DFT results

crystal & space group & system & functional & remark & change in cell volume [%] \\
\hline
Ti$_4$NbCo$_5$ intermetallic & P4/mmm & under 16 GPa pressure & PBEsol & - & -6.575 \\
C4F6 & R-3m & at 3 GPa & HSE06+D3 & - & -17.07 \\
Y$_2$AsSb & P3m1 & under 1.5 GPa pressure & r2SCAN & - & -2.039 \\
Cd$_2$TeSO$_8$ & P$\bar{4}$m2 & under 1 GPa pressure & PBEsol & doubtful: the cell may not be fully relaxed & -1.833 \\
scheelite-type PbMoO$_4$ & - & under 9 GPa pressure & r2SCAN & - & -9.288 \\
CsPbO6I & P312 & at 20 GPa & r2SCAN & - & -26.98 \\
Hf$_2$GaN (hafnium gallium nitride) & R3m & under 7.5 GPa pressure & r2SCAN & - & -4.033 \\